Calculated properties

Task: estimate the rVV10 result for SrH2Se2 (space group C2/m).
Answer: unit cell volume (Z = 2) 245.7 Å³ and volume per atom 24.57 Å³

Q: What does r2SCAN+rVV10 give for LiHfPdTl (space group F-43m)?
A: The unit cell volume (16 atoms) is 272.3 Å³ and the volume per atom is 17.02 Å³.

Task: estimate the SevenNet-0 (machine-learned potential) result for ScAuGe (space group P63mc).
Answer: unit cell volume (6 atoms) 114.7 Å³

Q: What does LDA give for δ2-MoN?
A: The unit cell volume is 38.48 Å³ and the number of formula units Z is 2.

Q: What does r2SCAN+rVV10 give for CsKLiI3 (space group Cmcm)?
A: The unit cell volume (24 atoms) is 1018 Å³.

Q: What does r²SCAN give for LaCuSi (space group P63/mmc)?
A: The unit cell volume is 129.1 Å³ and the number of formula units Z is 2.

Task: estimate the r2SCAN+rVV10 result for InNbO3 (space group R3m).
Answer: unit cell volume (hexagonal axes) 202.7 Å³ and number of formula units Z 3

Task: estimate the r²SCAN result for LiSi11BO24 (space group P1).
Answer: unit cell volume 759.2 Å³ and number of formula units Z 1

Q: What does r2SCAN+U give for LiMnO2 (space group I41/a)?
A: The unit cell volume (Z = 8) is 294.1 Å³.

Q: What does GGA-PBEsol give for CrCl3 (space group R-3c)?
A: The unit cell volume (hexagonal axes, 24 atoms) is 468.5 Å³.

Q: What does HSE06+D3 give for SeTe2 (space group P1)?
A: The unit cell volume (Z = 2) is 194.9 Å³ and the volume per atom is 32.48 Å³.

Task: estimate the PET-OMAD-S (machine-learned potential) result for Cu2InBSe4 (space group I-4).
Answer: unit cell volume (16 atoms) 322.5 Å³